First-principles data

Formula; Symmetry; System; Method; Remark; Result
Rh2Pd; I4/mmm; -; HSE06; -; "N(E) within ~0.2 eV of EF 1.185 states/eV per atom; average band velocity magnitude at EF 4.424 10⁵ m/s"
interface between W3Ni and alumina; -; -; r2SCAN; a learned potential made the glass; "work function Φ of the detached electrode 4.316 eV; ideal work of separation with unrelaxed surfaces 2.267 J/m²"
double perovskite lanthanum magnesium titanate; -; substitutional Mn on the Mg site (MnMg); r2SCAN with HSE06 band edges; further charges may be stable; "zero-phonon line for hole capture in charge state +1 2.80 eV; Franck–Condon shift for hole capture at charge +1 1.21 eV; avg. phonon energy (h⁺ capture at q = +1) 66 meV; S (Huang–Rhys, lower bound) for h⁺ capture at q = +1 18.4; emission maximum assuming radiative hole capture by a center of charge +1 1.59 eV"
InSbSe; P21/m; -; r2SCAN+rVV10; -; K0 29 GPa
C10H14ClNO3; P21; -; r2SCAN+rVV10; -; "dE_g/dP -80.0 meV/GPa; theoretical V(dE_g/dV) 1.04 eV; theoretical derivative of the smallest direct gap with respect to ln V 1.14 eV; K 13.0 GPa"
SiGe; P3m1; +4.5% biaxial strain in the (0001) plane, other dimensions held; LAK; -; theoretical min. direct gap 0.595 eV
Sc4SbTe3; Pmm2; -; HISS; -; theoretical energy band gap 0.00 eV
ZnSe3O9; Cc; -; r2SCAN; -; theoretical energy band gap 3.64 eV
SiNF; Pmn21; holes in the valence band; HSE06 + SOC; -; "Seebeck coefficient (1e+18 cm⁻³ doping, 900 K) 751 uV/K; Seebeck coefficient (1e+19 cm⁻³ doping, 900 K) 553 uV/K; Seebeck coefficient (1e+20 cm⁻³ doping, 900 K) 356 uV/K; Seebeck coefficient (1e+21 cm⁻³ doping, 900 K) 173 uV/K"
ScV2O4; I41/amd; -; r2SCAN+U; -; ρ_calc 4.41 g/cm^3
CaTh2Sc; Pmmn; -; r2SCAN; -; "ρ_calc 7.03 g/cm^3; energy relative to competing phases 56 meV atom⁻¹; cohesion energy 4.44 eV/atom; electronic DOS g(EF) 1.31 per eV per atom"
CsSmCdSe3; Cmcm; -; r2SCAN+rVV10; 4f levels left out; "theoretical derivative of the smallest direct gap with respect to ln V -0.79 eV; K 24.8 GPa"
InGaSSe; P63mc; -; vdW-DF3-opt2; -; formation energy per atom -0.55 eV/atom
MgZrIr4Zn2; P4/mmm; -; r2SCAN; -; "bare conduction-electron plasma energy Ep 5.72 eV; lowest plasmon excitation energy 15.49 eV; solar absorptance at zero transmittance 43 %; daylight transmittance of a 10 nm film 19 %; bandwidth of hyperbolic dispersion 0.00 eV; average interband ε₂ between 800 and 2500 nm 21"
ZrRh2Zn; P4/mmm; -; r2SCAN; -; "ωp 3.18 eV; root-mean-square Fermi velocity 6.32 ×10⁵ m/s; ρ·λ 32.1 ×10⁻¹⁶ Ω m²; minimum plasma energy ħω_p 3.11 eV; maximum plasma frequency 3.33 eV; product of resistivity and electron mean free path along the most favourable axis 27.7 ×10⁻¹⁶ Ω m²"
Bi3O5; P-1; -; r2SCAN; -; "elastic constant C11 120 GPa; elastic constant C12 43.0 GPa; elastic constant C13 39.8 GPa; elastic constant C22 108 GPa; elastic constant C23 77.8 GPa; elastic constant C33 104 GPa"
Fr4AuBr3; Cmmm; -; r2SCAN+rVV10; -; average volume per atom 49.3 Å^3/atom
magnesium cyanamide; P63/mmc; -3.6% uniaxial strain along [1-100], other dimensions held; SevenNet-l3i5 (machine-learned potential); -; "strain energy 5.515 meV atom⁻¹; uniaxial stress (tension positive) -4.500 GPa"
ScAlNb2O8; Cm; -; r2SCAN; -; "unit cell dimension a 12.50 Å; b-axis lattice constant 3.841 Å; c lattice constant 6.676 Å"
Cs3AuHCl; P21/m; -; r2SCAN+rVV10; -; theoretical energy band gap 2.41 eV
Al2NP; P3m1; -; HSE06; -; theoretical min. direct gap 0.350 eV
orthorhombic yttrium barium copper oxide; -; -; r2SCAN; -; "Ba 5p PDOS per atom integrated over occupied states 5.9; barycentre of the filled part of the Ba 5p band referenced to the Fermi energy -10.90 eV; Y 4d PDOS per atom integrated over occupied states 1.2; barycentre of the filled part of the Y 4d band referenced to the Fermi energy -3.63 eV; Cu 3d PDOS per atom integrated over occupied states 9.2; barycentre of the filled part of the Cu 3d band referenced to the Fermi energy -2.78 eV"
MnIr2Co; P4/mmm; neutral N interstitial, 32-atom cell; r2SCAN+rVV10; doubtful; "N(E) within ~0.4 eV of EF 0.885 states/eV per atom; DOS spin polarization near EF 12.20 %; cell spin magnetic moment 33.38 μ_B; highest spin moment of any atom 3.353 μ_B"
Hf3Co4P4; Immm; -; r2SCAN; -; formation energy per atom -0.96 eV/atom
CaPtGe; Pnma; -; r2SCAN; -; "wavelength of the dip in reflectivity 460 nm; reflectivity at the dip wavelength 33 %"
Sr2OBr2; Ibam; -; r2SCAN+rVV10; -; "principal component of the electric field gradient at the strontium site 9.83 ×10²¹ V/m²; asymmetry parameter of the electric field gradient at Sr 0.60; magnitude of e²qQ/h at the Sr site 72.5 MHz; highest ν_NQR(Sr) 11.7 MHz; principal component of the electric field gradient at the oxygen site -1.52 ×10²¹ V/m²; asymmetry parameter of the electric field gradient at O 0.74"
Pb2VCl6; R-3; -; r2SCAN+U+rVV10; -; average volume per atom 26.3 Å^3/atom
SeOF2; P21/m; -; r2SCAN+D3(BJ); -; minimum optical phonon frequency ω_min at the Γ point (imaginary modes negative) 55.24 cm-1
monoclinic gallium oxide (100) deposited on tetragonal manganese dioxide (110); -; -; r2SCAN+rVV10; -; "ideal work of separation (W_sep) 0.635 J/m²; shortest distance across the interface 2.04 Å; interface dipole potential -0.0614 eV"
LaZnPO; P4/nmm; holes in the valence band; r2SCAN + SOC; The undoped crystal's own electrons and holes change the coefficient by 10 μV/K or more up to 10¹⁸ per cm³ at 900 K, and the second set's often at heavier doping and lower temperature too. Those values hang on the gap, and on giving electrons and holes the same relaxation time. r2SCAN usually makes a gap too narrow. HSE06 gives these bands a gap of 1.40 eV; "Seebeck coefficient (1e+18 cm⁻³ doping, 300 K) 540 uV/K; Seebeck coefficient (1e+19 cm⁻³ doping, 300 K) 346 uV/K; Seebeck coefficient (1e+20 cm⁻³ doping, 300 K) 175 uV/K; Seebeck coefficient (1e+21 cm⁻³ doping, 300 K) 44 uV/K"
EuIr2P2; P3221; -; r2SCAN; -; average volume per atom 18.2 Å^3/atom
Pt; I4/mmm; -; r2SCAN; -; "CIE L* 91; redness (a*) 1; b* (CIELAB color) 4; CIELAB chroma C* 4"